Simulation summary

BaMg2NiZn in #123; r2SCAN; magnetization M 0.06 μB/atom
Ca2PdSnO6 in #14; r2SCAN shifted to the HSE06 gap; principal refractive index at 589 nm (18° from a) 2.57; refractive index n for 589 nm light polarised at 17° to the c axis 2.59; real part of the refractive index for E ∥ b at 589 nm 2.60
La2ScAlO6 in #14, O vacancy, crystallographic site 4e, x/a = 0.19, y/b = 0.01, z/c = 0.26; r2SCAN with HSE06 band edges; transition level ε(1-/2-) measured from the VBM 5.87 eV
famatinite Cu3SbS4, Si substituting for S, 1-in-16 replacement; LDA; density of electronic states g(E) within roughly 0.4 eV on either side of the Fermi level 0.319 states/eV per atom